First-principles data

K2MgPuS4 (space group P2/m); DFT (r2SCAN); average electron effective mass: 3.70 m0
potassium thallium scandium chloride (KTl₂ScCl₆) (space group R-3, #148); r2SCAN+rVV10; average electron effective mass: 4.30 m0